Calculated properties

When tetragonal Zr2N2O (I4/mmm) is calculated with MACE-MPA-0+D3(BJ) (machine-learned potential), the unit cell volume (10 atoms) is 180.1 Å³.
When monoclinic ZrCu (Cm) is calculated with r²SCAN, the unit cell volume is 277.8 Å³, the number of formula units Z is 8 and the volume per atom is 17.37 Å³.
When NbVMn2 (P4/mmm) is calculated with SevenNet-0 (machine-learned potential), the unit cell volume is 51.64 Å³, the number of atoms in the cell is 4 and the volume per atom is 12.91 Å³.
We ran r²SCAN on tetragonal CdCu2GeO4 (I-42m) and found that its unit cell volume (16 atoms) is 203.2 Å³ and its volume per atom is 12.70 Å³.
We ran r2SCAN+rVV10 on tetragonal ordered SrTe0.8S0.2 (I4/mmm) and found that its unit cell volume (20 atoms) is 703.8 Å³.
We ran r²SCAN on tetragonal AlGa4Cu3Y2 (P-4m2) and found that its unit cell volume is 171.6 Å³ and its number of formula units Z is 1.
We ran r²SCAN on monoclinic Zn2Cd2Se3Te (C2) and found that its unit cell volume (16 atoms) is 432.8 Å³ and its volume per atom is 27.05 Å³.
When orthorhombic FeAs2 (Pnnm) is calculated with PET-OMAD-S+D3(BJ) (machine-learned potential), the unit cell volume (Z = 2) is 85.69 Å³.
When cubic WPaBa2O6 (Fm-3m) is calculated with r2SCAN+U, the unit cell volume is 628.4 Å³, the number of formula units Z is 4 and the volume per atom is 15.71 Å³.
We ran r2SCAN+U on VPO4 (Cc) and found that its unit cell volume is 238.6 Å³, its number of formula units Z is 4 and its volume per atom is 9.940 Å³.
We ran r²SCAN on trigonal SnHgCs2 (P3121) and found that its unit cell volume is 587.9 Å³ and its number of atoms in the cell is 12.
When monoclinic Nb4As3N (C2) is calculated with PBE, the unit cell volume (16 atoms) is 259.2 Å³ and the volume per atom is 16.20 Å³.
When hexagonal ZrC (P6/mmm) is calculated with r²SCAN, the unit cell volume is 82.17 Å³ and the number of formula units Z is 3.
We ran PBEsol on L21 GaPd2Hf and found that its unit cell volume is 254.2 Å³, its number of formula units Z is 4 and its volume per atom is 15.89 Å³.
We ran EAM (force field) on CuCo7 (P4/mmm) and found that its unit cell volume is 89.94 Å³ and its number of formula units Z is 1.
We ran LDA on chalcopyrite GaLiSe2 and found that its unit cell volume is 358.0 Å³ and its number of formula units Z is 4.
We ran rev-vdW-DF2 on Tl2IBr (Pmma) and found that its unit cell volume (8 atoms) is 292.3 Å³.
We ran r²SCAN on LaIr3Si7 (R-3c) and found that its unit cell volume (hexagonal axes, 66 atoms) is 1039 Å³.
We ran r²SCAN on L12 TiCo3 (Pm-3m) and found that its unit cell volume (4 atoms) is 46.16 Å³.
When orthorhombic Pd2Pt (Cmcm) is calculated with r2SCAN-L, the unit cell volume is 184.5 Å³ and the number of atoms in the cell is 12.
When trigonal ZnCdO2 (P3m1) is calculated with MACE-MPA-0 (machine-learned potential), the unit cell volume is 175.4 Å³, the number of formula units Z is 3 and the volume per atom is 14.61 Å³.
We ran SOGGA11 on tetragonal SnCu2GeP4 (I-4) and found that its unit cell volume is 321.7 Å³ and its number of formula units Z is 2.
We ran r²SCAN on monoclinic V8Ni2O15 (C2/c) and found that its unit cell volume is 979.0 Å³, its number of formula units Z is 4 and its volume per atom is 9.790 Å³.
When monoclinic GaLiSTe (Cc) is calculated with r²SCAN, the unit cell volume (16 atoms) is 394.5 Å³ and the volume per atom is 24.66 Å³.